DFT results

## HfZrS2 (Pmma)
r2SCAN meta-GGA results
unit cell volume: 138.2 Å³
number of atoms in the cell: 8
volume per atom: 17.27 Å³

## PbZnTe2 (P3m1)
optB86b-vdW results
unit cell volume: 145.3 Å³
number of formula units Z: 1

## CuTh$_{2}$Nb$_{3}$O$_{12}$ (copper thorium niobium oxide) (C2/c, no. 15)
r2SCAN meta-GGA results
unit cell volume: 942.5 Å³
number of atoms in the cell: 72

## GaHfTe (P4/nmm)
r²SCAN+D4 results
unit cell volume: 127.3 Å³
number of formula units Z: 2

## Ti-Nb-Mn compound TiNbMn$_{4}$ (F-43m, no. 216)
MACE-MPA-0 (machine-learned potential) results
unit cell volume (Z = 4): 311.6 Å³

## Ga$_{3}$Al$_{2}$InN$_{6}$ (gallium aluminum indium nitride) (P31m, no. 157)
r2SCAN meta-GGA results
unit cell volume: 139.5 Å³
number of formula units Z: 1
volume per atom: 11.63 Å³

## Th-Pb compound ThPb (Pm-3m, no. 221)
GGA-PBEsol results
unit cell volume (2 atoms): 58.40 Å³
volume per atom: 29.20 Å³

## GeTeH$_{2}$ (Cm, no. 8)
rev-vdW-DF2 results
unit cell volume (Z = 2): 204.1 Å³

## HfSnS$_{4}$ (hafnium tin sulfide) (P-3m1, no. 164)
DFT-LDA results
unit cell volume (Z = 1): 127.3 Å³

## EuTa2W2C5 (R-3m)
r2SCAN meta-GGA results
unit cell volume (hexagonal axes): 349.2 Å³
number of atoms in the cell: 30

## Li2O (Fm-3m)
GGA-PBEsol results
unit cell volume (12 atoms): 96.42 Å³

## ordered In$_{0.5}$Al$_{0.5}$Te (P-6m2, no. 187)
PET-OMat-S+D3(BJ) (machine-learned potential) results
unit cell volume (8 atoms): 260.8 Å³

## KLi$_{3}$O$_{2}$ (potassium lithium oxide) (P2$_{1}$/c, no. 14)
r2SCAN meta-GGA results
unit cell volume: 274.3 Å³
number of formula units Z: 4

## HgI$_{2}$ (mercury iodide) (Pmn2$_{1}$, no. 31)
r²SCAN+D4 results
unit cell volume (6 atoms): 244.9 Å³

## Hf$_{2}$Nb$_{3}$Te$_{4}$ (hafnium niobium telluride) (Cm, no. 8)
GGA-PBEsol results
unit cell volume: 398.1 Å³
number of atoms in the cell: 18

## PdPt$_{2}$AsTe (P2$_{1}$/m, no. 11)
GGA-PBEsol results
unit cell volume: 187.9 Å³
number of formula units Z: 2